Computed values

At the r²SCAN level, Rb2OsO4 (P-62m) shows a density of 5.70 g/cm³, an energy above the lowest-energy combination of other phases of -39 meV per atom and a cohesive energy of the solid of 4.54 eV per atom.
According to r²SCAN, InCa3As3 (Pnma, no. 62) has a density of 4.21 g/cm³, an energy above the lowest-energy combination of other phases of -16 meV per atom and a cohesive energy of the solid of 3.66 eV per atom.
At the r²SCAN level, Rb2KO3N (I4cm, no. 108) shows a density of 3.04 g/cm³ and a cohesive energy of the solid of 3.28 eV per atom.
According to r²SCAN, Nb3B2H3 (Pmmn, no. 59) has a density of 7.00 g/cm³, an energy above the lowest-energy combination of other phases of 31 meV per atom, a cohesive energy of the solid of 5.33 eV per atom and a density of states at the Fermi energy of 0.35 per eV per atom.
At the PBE level, MoTi3C2Se2 (P2_1/m, no. 11) shows a density of 6.44 g/cm³, an energy above the lowest-energy combination of other phases of 56 meV per atom, a cohesive energy of the solid of 6.23 eV per atom and a density of states at the Fermi energy of 0.50 per eV per atom.
At the r²SCAN level, RePoS (F-43m, no. 216) shows a density of 10.26 g/cm³, an energy above the lowest-energy combination of other phases of 14 meV per atom, a cohesive energy of the solid of 4.55 eV per atom and a density of states at the Fermi energy of 0.07 per eV per atom.
According to r²SCAN+U, CrAg2F6 (C2, no. 5) has a density of 4.98 g/cm³, an energy above the lowest-energy combination of other phases of 37 meV per atom and a density of states at the Fermi energy of 0.36 per eV per atom.
At the r²SCAN level, Li2Na3Ge2S5 (P-1, no. 2) shows a density of 2.54 g/cm³, an energy above the lowest-energy combination of other phases of 11 meV per atom and a cohesive energy of the solid of 3.51 eV per atom.
According to PBE, rutile VO2 (P42/mnm) has a density of 4.62 g/cm³, an energy above the lowest-energy combination of other phases of 27 meV per atom, a cohesive energy of the solid of 6.22 eV per atom and a density of states at the Fermi energy of 0.49 per eV per atom. As measured, it has a density of 4.67 g/cm³ (rutile). As measured, VO2 (monoclinic, P21/c) has a cohesive energy of 5.9241 eV per atom (0 K).
According to r²SCAN, TiH4As2O9 (Iba2, no. 45) has a density of 3.36 g/cm³ and a cohesive energy of the solid of 4.38 eV per atom. Experimentally, TiH4As2O9 (α, P21/c) has a density of 3.34 g/cm³.
At the r²SCAN level, AcWN3 (R3c) shows a density of 11.07 g/cm³, an energy above the lowest-energy combination of other phases of -81 meV per atom and a cohesive energy of the solid of 6.37 eV per atom.
According to r²SCAN, LuLaSe2S (P2_1/m, no. 11) has a density of 6.41 g/cm³, an energy above the lowest-energy combination of other phases of 15 meV per atom and a cohesive energy of the solid of 5.57 eV per atom.
At the r²SCAN+rVV10 level, VRbCl6 (R-3, no. 148) shows a density of 2.91 g/cm³, an energy above the lowest-energy combination of other phases of 22 meV per atom and a cohesive energy of the solid of 3.27 eV per atom.
At the r²SCAN level, K2CrMnAs2 (Pccm) shows a density of 3.74 g/cm³, a cohesive energy of the solid of 2.90 eV per atom and a density of states at the Fermi energy of 0.39 per eV per atom.
According to PBE, CuLuO2 (P6_3/mmc, no. 194) has a density of 7.54 g/cm³, an energy above the lowest-energy combination of other phases of 10 meV per atom and a cohesive energy of the solid of 5.82 eV per atom.
According to r²SCAN, Ir2Nb (Immm, no. 71) has a density of 17.25 g/cm³, a cohesive energy of the solid of 7.33 eV per atom and a density of states at the Fermi energy of 0.808 per eV per atom.
According to r²SCAN, In2Ti (Pbam, no. 55) has a density of 7.40 g/cm³, an energy above the lowest-energy combination of other phases of 100 meV per atom, a cohesive energy of the solid of 3.31 eV per atom and a density of states at the Fermi energy of 0.51 per eV per atom.
According to PBEsol, Li5Sc6Zn2Al5 (P4/mmm) has a density of 2.87 g/cm³ and a density of states at the Fermi energy of 0.42 per eV per atom.
At the r²SCAN+rVV10 level, MgCsF3 (Pm-3m, no. 221) shows a density of 4.90 g/cm³, an energy above the lowest-energy combination of other phases of 36 meV per atom and a cohesive energy of the solid of 4.57 eV per atom.
At the r²SCAN level, NaSb (P2_1/c, no. 14) shows a density of 4.03 g/cm³, an energy above the lowest-energy combination of other phases of -32 meV per atom and a cohesive energy of the solid of 2.27 eV per atom. Experiment gives it a density of 4.03 g/cm³ (monoclinic, calculated density).
According to PBEsol, SnNaO3 (P4mm, no. 99) has a density of 4.248 g/cm³, a mean NN distance of 2.085 angstrom, a lattice parameter a of 3.726 angstrom, a lattice parameter c of 5.341 angstrom and a mean distance d_avg of the 8 nearest atoms from the Na site of 2.643 angstrom.
According to r²SCAN, YNaRb4O4 (I222, no. 23) has a density of 3.95 g/cm³ and a cohesive energy of the solid of 3.79 eV per atom.
According to PBE, CaNi2Rh3 (P6/mmm) has a density of 8.11 g/cm³, a cohesive energy of the solid of 4.90 eV per atom and a density of states at the Fermi energy of 1.17 per eV per atom.
At the r²SCAN level, Sn2Ir2NbZr (R3m, no. 160) shows a density of 10.80 g/cm³, an energy above the lowest-energy combination of other phases of 15 meV per atom, a cohesive energy of the solid of 6.21 eV per atom and a density of states at the Fermi energy of 1.11 per eV per atom.
At the r²SCAN level, NiMgO2 (Fd-3m, no. 227) shows a density of 5.21 g/cm³, an energy above the lowest-energy combination of other phases of 24 meV per atom and a cohesive energy of the solid of 5.07 eV per atom.
According to r²SCAN+rVV10, MgEu2H2O2 (I4/mmm, no. 139) has a density of 6.26 g/cm³, an energy above the lowest-energy combination of other phases of 82 meV per atom and a cohesive energy of the solid of 4.40 eV per atom.
At the r²SCAN+rVV10 level, CsCl-type LiCl shows a density of 2.05 g/cm³, an energy above the lowest-energy combination of other phases of 306 meV per atom and a cohesive energy of the solid of 3.29 eV per atom. Experimentally, LiCl (Fm-3m) has a density of 2.1 g/cm³ (given as relative density) and a cohesive energy of 689.66 kJ/mol (298 K).
According to PBE, SrZnB2O5 (C2) has a density of 3.79 g/cm³, an energy above the lowest-energy combination of other phases of 25 meV per atom and a cohesive energy of the solid of 5.83 eV per atom.
According to r²SCAN, Mg2NiCu3 (R-3m) has a density of 6.02 g/cm³, an energy above the lowest-energy combination of other phases of -2 meV per atom, a cohesive energy of the solid of 3.43 eV per atom and a density of states at the Fermi energy of 0.33 per eV per atom.
According to r²SCAN+rVV10, Zn3K2Si2Se8 (C2, no. 5) has a density of 4.43 g/cm³ and a cohesive energy of the solid of 3.39 eV per atom.
At the r²SCAN+U level, MgMnO2 (P4/mmm) shows a density of 4.52 g/cm³ and an energy above the lowest-energy combination of other phases of 37 meV per atom.
According to r²SCAN+rVV10, NaGe2Si4 (Cmcm, no. 63) has a density of 3.35 g/cm³, an energy above the lowest-energy combination of other phases of 100 meV per atom, a cohesive energy of the solid of 4.03 eV per atom and a density of states at the Fermi energy of 0.27 per eV per atom.